First-principles data

Zr2Ni6Ge (P-3m1) by r²SCAN → spectral width of the hyperbolic regime 0.00 eV, interband ε_2 averaged over 800–2500 nm 44